| formula | symmetry | case | theory | formation energy with Fermi level in mid gap [eV] |
|---|---|---|---|---|
| C | Fd-3m | N on C's site, in the growth that favours it most | r2SCAN with HSE06 band edges | 3.98 |